When tetragonal La₂MnRh₄Sb₃ (P4̄m2) is calculated with r2SCAN, the energy above the hull (EAH) is 0.0 meV atom⁻¹, the cohesive energy (E_coh) is 4.95 eV per atom, the density of states at the Fermi energy is 0.49 per eV per atom, the γ_bare is 11.5 mJ/(mol K²) and the mass density is 8.76 g/cm^3.
We ran r2SCAN on tetragonal MgIn₂Al (P4mm) and found that its energy above the hull (EAH) is 123 meV atom⁻¹, its cohesive energy (E_coh) is 2.48 eV per atom, its density of states at the Fermi energy is 0.40 per eV per atom, its γ_bare is 3.80 mJ/(mol K²) and its mass density is 5.23 g/cm^3.
When orthorhombic NdCo₂Al₈ (Pbam) is calculated with r2SCAN, the energy above the hull (EAH) is 0.0 meV atom⁻¹, the density of states at the Fermi energy is 0.36 per eV per atom, the γ_bare is 9.3 mJ/(mol K²) and the mass density is 4.50 g/cm^3.
When orthorhombic Ti₃In₂Ga (Cmmm) is calculated with r2SCAN, the energy above the hull (EAH) is 47 meV atom⁻¹, the cohesive energy (E_coh) is 3.94 eV per atom, the density of states at the Fermi energy is 0.52 per eV per atom, the γ_bare is 7.44 mJ/(mol K²) and the mass density is 6.85 g/cm^3.
When orthorhombic Ba₂Pd₃Si₅ (Ibam) is calculated with r2SCAN, the energy above the hull (EAH) is 61 meV atom⁻¹, the cohesive energy (E_coh) is 4.56 eV per atom, the density of states at the Fermi energy is 0.40 per eV per atom, the γ_bare is 9.5 mJ/(mol K²) and the mass density is 6.14 g/cm^3.
We ran r2SCAN on Zr2TiNi4Sb4 (Pm) and found that its energy above the hull (EAH) is 134 meV atom⁻¹, its cohesive energy (E_coh) is 4.64 eV per atom, its density of states at the Fermi energy is 0.40 per eV per atom, its γ_bare is 10.2 mJ/(mol K²), its mass density is 7.87 g/cm^3 and its energy of formation including the spin-orbit interaction is -0.561 eV per atom.
When trigonal ScRu₃Sn₂ (P3̄m1) is calculated with r2SCAN, the energy above the hull (EAH) is 0.0 meV atom⁻¹, the cohesive energy (E_coh) is 5.35 eV per atom, the density of states at the Fermi energy is 0.29 per eV per atom, the γ_bare is 4.08 mJ/(mol K²), the mass density is 9.97 g/cm^3 and the energy of formation including the spin-orbit interaction is -0.441 eV per atom.
When orthorhombic Ba₂InSnTe₅ (Cmc2₁) is calculated with r2SCAN+rVV10, the energy above the hull (EAH) is 20 meV atom⁻¹, the cohesive energy (E_coh) is 3.70 eV per atom, the density of states at the Fermi energy is 0.30 per eV per atom, the γ_bare is 6.39 mJ/(mol K²), the mass density is 5.86 g/cm^3 and the energy of formation including the spin-orbit interaction is -1.127 eV per atom.
We ran r2SCAN on monoclinic Pd₂PtGe₄ (C2/m) and found that its energy above the hull (EAH) is 66 meV atom⁻¹, its cohesive energy (E_coh) is 4.52 eV per atom, its density of states at the Fermi energy is 0.34 per eV per atom, its γ_bare is 5.60 mJ/(mol K²), its mass density is 9.67 g/cm^3 and its energy of formation including the spin-orbit interaction is -0.310 eV per atom.
We ran r2SCAN+rVV10 on monoclinic VSe₃ (P2₁/m) and found that its energy above the hull (EAH) is 66 meV atom⁻¹, its cohesive energy (E_coh) is 3.84 eV per atom, its density of states at the Fermi energy is 0.36 per eV per atom, its γ_bare is 3.40 mJ/(mol K²) and its mass density is 5.92 g/cm^3.
When Tm3Rh3Ga8 (Immm) is calculated with r2SCAN, the energy above the hull (EAH) is 39 meV atom⁻¹, the density of states at the Fermi energy is 0.50 per eV per atom, the γ_bare is 16.7 mJ/(mol K²) and the mass density is 9.35 g/cm^3.
When Ce2Rh2Ga (P-1) is calculated with r2SCAN, the energy above the hull (EAH) is 26 meV atom⁻¹, the cohesive energy (E_coh) is 5.16 eV per atom, the density of states at the Fermi energy is 1.05 per eV per atom, the γ_bare is 12.40 mJ/(mol K²) and the mass density is 9.02 g/cm^3.
We ran r2SCAN on tetragonal Ba₂Zn₃Ga₄Sn (P4̄m2) and found that its energy above the hull (EAH) is 64 meV atom⁻¹, its cohesive energy (E_coh) is 2.72 eV per atom, its density of states at the Fermi energy is 0.38 per eV per atom, its γ_bare is 8.9 mJ/(mol K²), its mass density is 6.30 g/cm^3 and its energy of formation including the spin-orbit interaction is -0.406 eV per atom.
When tetragonal Rh₃Zn₂Sn (P4/mmm) is calculated with r2SCAN, the energy above the hull (EAH) is 73 meV atom⁻¹, the cohesive energy (E_coh) is 4.22 eV per atom, the density of states at the Fermi energy is 0.24 per eV per atom, the γ_bare is 3.48 mJ/(mol K²), the mass density is 10.73 g/cm^3 and the energy of formation including the spin-orbit interaction is -0.467 eV per atom.
We ran r2SCAN+rVV10 on rhombohedral Sb₄Te₃ (R3̄m) and found that its energy above the hull (EAH) is 2 meV atom⁻¹, its cohesive energy (E_coh) is 2.76 eV per atom, its density of states at the Fermi energy is 0.04 per eV per atom, its γ_bare is 0.63 mJ/(mol K²), its mass density is 6.41 g/cm^3 and its energy of formation including the spin-orbit interaction is -0.085 eV per atom.
When orthorhombic Pd₅Ga₂Al (Pbam) is calculated with r2SCAN, the energy above the hull (EAH) is 13 meV atom⁻¹, the cohesive energy (E_coh) is 4.42 eV per atom, the density of states at the Fermi energy is 0.36 per eV per atom, the γ_bare is 6.80 mJ/(mol K²) and the mass density is 10.04 g/cm^3.